Computed values

crystal  symmetry  functional  energy of formation [eV per atom]
CrCuFeO3  P-1, no. 2  r2SCAN+U  -1.61
CsS2Sb  P2_1/c, no. 14  HSE  -0.79